orthorhombic ScPS in Pnma; r2SCAN; interband ε_2 at 3 eV: 13; interband ε_2 at 5 eV: 13
PaCu2Sn in P63/mmc; r2SCAN; interband ε_2 at 3 eV: 16; interband ε_2 at 5 eV: 12
tetragonal Hf4AlGe in P4/mcc; r2SCAN; interband ε_2 at 3 eV: 13; interband ε_2 at 5 eV: 8.2
tetragonal HfPd5Ge in P4/mmm; r2SCAN; interband ε_2 at 3 eV: 17; interband ε_2 at 5 eV: 8.1